With r2SCAN and r2SCAN+rVV10, we obtain for InSbS (Cm) a highest polar LO phonon frequency of 322 cm-1.

With r2SCAN+U and HSE06, we obtain for alpha-chromic phosphate a highest polar LO phonon frequency of 1295 cm-1.

Calculations on pyrochlore thulium dititanate with r²SCAN yield a highest polar LO phonon frequency of 735 cm-1.

Calculations on BeK₃F₅ (#140) with r²SCAN yield a highest polar LO phonon frequency of 894 cm-1.

Calculations on Zn2P2S6 (R-3) with r2SCAN and r2SCAN+rVV10 yield a highest polar LO phonon frequency of 598 cm-1.

Calculations on Ba2CrTaO6 (Fm-3m) with r2SCAN+U and HSE06 yield a highest polar LO phonon frequency of 701 cm-1.

With r2SCAN and r2SCAN+rVV10, we obtain for minyulite (KAl₂(PO₄)₂(OH)·4H₂O) a highest polar LO phonon frequency of 3802 cm-1.

With r2SCAN and r2SCAN+rVV10, we obtain for Ba2Ca2SbAsO (I4mm) a highest polar LO phonon frequency of 343 cm-1.

Calculations on IrSm₂LiO₆ (#14) with r2SCAN and HSE06 yield a highest polar LO phonon frequency of 711 cm-1.

With r²SCAN, we obtain for ScGaO3 (P63/mmc) a highest polar LO phonon frequency of 720 cm-1.

Calculations on Mn₂MgF₆ (#136) with r2SCAN+U and HSE06 yield a highest polar LO phonon frequency of 546 cm-1.

With r2SCAN and HSE06, we obtain for α-CuNaPO₄ a highest polar LO phonon frequency of 1146 cm-1.